Computed values

We ran r²SCAN with spin–orbit coupling on holes in Hg₂ZnO₃ (Cmc2₁) (remark: The undoped crystal's own electrons and holes change the coefficient by 10 μV/K or more up to 10²⁰ per cm³ at 300 K, up to 10²⁰ at 600 K and up to 10²¹ at 900 K, and the second set's often at heavier doping and lower temperature too. Those values, of which some even have their sign reversed, hang on the gap, and on giving electrons and holes the same relaxation time. r2SCAN usually makes a gap too narrow. HSE06 gives these bands a gap of 0.08 eV) and found that its Seebeck coefficient at 300 K (doping 1e+18 per cm³) is -44 μV/K, its Seebeck coefficient at 300 K (doping 1e+19 per cm³) is 27 μV/K, its Seebeck coefficient at 300 K (doping 1e+20 per cm³) is 154 μV/K and its Seebeck coefficient at 300 K (doping 1e+21 per cm³) is 68 μV/K.
We ran r2SCAN on Sr₂NiAgAs₂ (P6̄m2) and found that its volume is 23 Å³/atom.
When ZrMoN (P4/nmm) is calculated with r2SCAN, the plasma energy is 5.0 eV, the root mean square Fermi speed is 0.55 ×10⁶ m/s, the coupling weighted logarithmic mean phonon energy is 28 meV, the coupling weighted root mean square phonon energy is 36 meV, the lambda times mean square phonon energy is 610 meV² and the phonon energy below which half of lambda lies is 26 meV.
We ran r2SCAN on B33 HfNi (Cmcm) and found that its plasma frequency is 3.84 eV, its rms Fermi velocity is 4.06 ×10⁵ m/s, its resistivity times mean free path is 14.5 ×10⁻¹⁶ Ω m², its lowest plasma frequency is 3.56 eV, its highest plasma frequency is 4.23 eV and its resistivity times mean free path along best axis is 11.9 ×10⁻¹⁶ Ω m².